DFT results

A neutral H interstitial in Zr6CI12 (space group R-3) (38-atom cell, from the pure elements) was studied in MACE-MPA-0 (machine-learned potential), where its E_f equals -0.05 eV.
Within DFT (r2SCAN), CaGeN2 (space group I-42d) (remark: signs depend on the cell's orientation) is found to have a r63 (electronic contribution) of -1.17 pm/V and a r41 (electronic contribution) of -1.25 pm/V.
Free carriers (electrons) in Li2Sn(OH)6 (space group P21/c) was studied in r2SCAN + SOC, where its Seebeck coefficient (1e+18 cm⁻³ doping, 900 K) equals -547 μV/K, its Seebeck coefficient (1e+19 cm⁻³ doping, 900 K) equals -350 μV/K and its Seebeck coefficient (1e+20 cm⁻³ doping, 900 K) equals -168 μV/K.
scheelite-type KReO4 (T = 300 K) was studied in DFT (r2SCAN), where its force from third-order IFCs as % of that from second-order IFCs at classical thermal displacements equals 14.
Ba3PdBi2 (space group Pnma) was studied in r2SCAN+rVV10, where its formation energy relative to the convex hull equals 4 meV/atom, its cohesive energy of the solid equals 3.75 eV per atom, its density equals 6.95 g/cm^3 and its SOC-corrected formation energy equals -1.035 eV per atom.
Within DFT (r2SCAN), CaBe(PO4)F (space group P21/c) is found to have a √⟨u_a²⟩ of F at 298 K of 0.079 Å, a root-mean-square displacement of fluorine atoms along b at 298 K of 0.109 Å and a u_rms,∥c(F, 298 K) of 0.095 Å.
Hole transport in ordered Cd0.75Zn0.25Se (space group P-43m) was studied in r2SCAN + SOC, where its Seebeck coefficient (1e+18 cm⁻³ doping, 600 K) equals 622 μV/K, its Seebeck coefficient (1e+19 cm⁻³ doping, 600 K) equals 425 μV/K, its Seebeck coefficient (1e+20 cm⁻³ doping, 600 K) equals 236 μV/K and its Seebeck coefficient (1e+21 cm⁻³ doping, 600 K) equals 99 μV/K.
Holes trapped by the film itself in amorphous Si0.4N0.4O0.2 was studied in hybrid DFT (HSE06) (remark: this method failed its lab check in oxides; a learned potential made the glass), where its σ[ε(+1/0)] over sites, level referenced to the VBM equals 0.30 eV.
Mg2TaNb2O8 (space group P-1) was studied in DFT (r2SCAN), where its Ta–O nearest-neighbor distance equals 1.91 Å, its Nb–O nearest-neighbor distance equals 1.93 Å and its Mg–O nearest-neighbor distance equals 1.96 Å.
Ti2MoRuN4 (space group P-6m2) was studied in hybrid DFT (HSE06), where its atomic volume equals 9.7 Å3/atom.
Cd3Te2Se (space group Cc) was studied in r2SCAN with independent particles and HSE06's gap, where its spread of the absorption onset energy E_onset between polarisations equals 0.05 eV, its high-frequency dielectric constant ε∞ in the independent-particle approximation equals 6.88, its photovoltaic efficiency limit for an absorber thickness of 500 nm equals 30.0 % and its absorption coefficient at 589 nm equals 5.19 per μm.
Within hybrid DFT (HSE06), hole transport in LiHoO2 (space group P21/c) is found to have a peak τ-scaled power factor σS²/τ at 300 K of 51 ×10¹⁰ W/(m K² s), a peak τ-scaled power factor σS²/τ at 600 K of 66 ×10¹⁰ W/(m K² s) and a peak τ-scaled power factor σS²/τ at 900 K of 67 ×10¹⁰ W/(m K² s).
Within PET-OMat-S (machine-learned potential), Ge3Sn2S2Te3 (space group R3m) is found to have a frequency of the lowest Γ-point optical mode (negative values denote imaginary frequencies) of 28.92 cm^-1.
NbV2Si (space group Cmcm) was studied in DFT (r2SCAN), where its absorption cross section per unit volume of a small sphere in water from 400 to 700 nm equals 11 μm²/μm³ and its absorption cross section per unit volume of a small sphere in water from 700 to 1350 nm equals 4.3 μm²/μm³.
TiCrGe (space group Pnma) was studied in DFT (r2SCAN), where its density of states at the Fermi energy equals 0.53 per eV per atom.
layered LiNbO2 was studied in DFT (r2SCAN), where its elastic compliance sum S11 + S12 at 0 K equals 1.83 1/TPa, its 0 K compliance matrix element S13 equals -0.27 1/TPa and its 0 K compliance matrix element S33 equals 4.04 1/TPa.
CuTaO3 (space group R-3c) (temperature: 300, mass of: Cu, mass: 7.0) was studied in Boltzmann equation in r2SCAN, with Cu's mass set to 7, where its Tr(κph)/3 at T = 300 K from the phonon Boltzmann equation at the r2SCAN level, with one atomic species assigned a different mass equals 6.35 W m-1 K-1, its maximum directional κL at 300 K from the r2SCAN phonon Boltzmann transport equation with one element's mass modified equals 6.97 W m-1 K-1, its lowest directional κL at 300 K (r2SCAN, phonon BTE, mass of one element altered) equals 6.04 W m-1 K-1, its lattice thermal conductivity anisotropy κ_max/κ_min at 300 K with one element's mass changed (BTE, r2SCAN) equals 1.15, its direction-averaged κL at 300 K without isotope scattering (r2SCAN phonon BTE, modified atomic mass for one element) equals 6.35 W m-1 K-1 and its mean fractional linewidth ⟨Γ/ω⟩ at T = 300 K from the phonon BTE (r2SCAN, one element assigned a different mass) equals 4.98 %.
Within hybrid DFT (HSE06), TlSrSbI6 (space group P312) is found to have a calculated electronic band gap of 2.41 eV.
Within hybrid DFT (HSE06), OsPtP4 (space group P21) is found to have a calculated minimum vertical gap between the valence and conduction bands of 1.70 eV.
Within PET-OMat-S (machine-learned potential), Ir2MgGa (space group Fm-3m) is found to have an atomic volume of 14.5 Å3/atom.
Within r2SCAN, Reuss's bound at 300 K, Sc2InAl2 (space group P4/mbm) is found to have a r2SCAN Reuss-averaged bulk modulus at 300 K of 74.0 GPa.
Within DFT (r2SCAN), Fe2NiPd (space group I4/mmm) is found to have an unscreened plasma energy of the conduction electrons of 6.91 eV, a minimum unscreened ħω_p over polarizations of 6.67 eV, a ħω of the lowest plasmon of 10.37 eV, a LSPR quality factor −ε′/ε″ (λ = 633 nm) of 0.31, a total solar absorptance of an opaque surface of 34 % and a visible light transmission (VLT) through a 10 nm film of 20 %.
Within DFT (PBEsol), a neutral Rh-on-La antisite in La4Rh3 (space group I-43d) (28-atom cell, La-rich) is found to have an E_f of 3.14 eV.
Within DFT (r2SCAN), Rb2Dy4Cu4S9 (space group C2/m) (remark: 4f levels left out) is found to have a formation energy relative to the convex hull of 0.0 meV/atom and a density of 5.51 g/cm^3.
Rb2Pt3S4 (space group Fmmm) was studied in r2SCAN+rVV10 and r2SCAN, where its strongest infrared line wavenumber equals 283 cm^-1, its integrated molar absorption coefficient of the strongest IR band equals 143 km/mol, its total integrated IR intensity equals 546 km/mol and its highest polar longitudinal optical phonon frequency equals 316 cm^-1.
NaBa2Cu3S5 (space group C2/m) was studied in hybrid DFT (HSE06), where its calculated minimum vertical gap between the valence and conduction bands equals 2.07 eV and its calculated band gap with SOC equals 1.55 eV.
Within DFT (r2SCAN), Sr2PtZrO6 (space group Fm-3m) is found to have a modulus of rigidity of 91.3 GPa, a Young's modulus of 234 GPa, a Poisson's ratio (μ) of 0.28, a density of 7.03 g/cm^3, an incompressibility K of 181 GPa and a universal anisotropy factor AU of 0.78.
Y2ScMg (space group Cmmm) was studied in DFT (r2SCAN), where its net spin moment equals 0.00 μB/atom.
Ti3PtP2 (space group Pmn21) was studied in r2SCAN+rVV10, where its heat of formation equals -1.14 eV per atom.
Within DFT (PBEsol), LiCu2SbSe4 (space group I-42m) is found to have an atomic volume of 23.1 Å3/atom.
Within r2SCAN with HSE06's shift, amorphous Se67Si33 (remark: a learned potential made the glass) is found to have an index of refraction (n) for 1550 nm light of 2.096.
R-3c AlF3(10-11) on P4/mmm Ca3BN3(110) was studied in r2SCAN+rVV10, where its ideal work of separation (W_sep) equals 1.83 J/m2, its shortest nearest-neighbor distance across the interface equals 1.84 Å and its interface dipole barrier equals 5.05 eV.